rhombohedral Zr3Si3N8 (R-3m) by PET-OMat-S (machine-learned potential) -> unit-cell volume (hexagonal axes) 470.4 Å³, number of atoms in the cell 42